Simulation summary

Compound & Method & Vibrational free energy at 300 K by SCPH in a potential corrected to r2SCAN [meV per atom] & Anharmonicity σ at 300 K by SCPH in a potential corrected to r2SCAN \\
\hline
cubic K$_2$Sn$_2$O$_3$ & self-consistent phonons (a learned potential corrected by r2SCAN, on DFT's structure as the potential relaxed it when warm) & -9.1 & 0.26 \\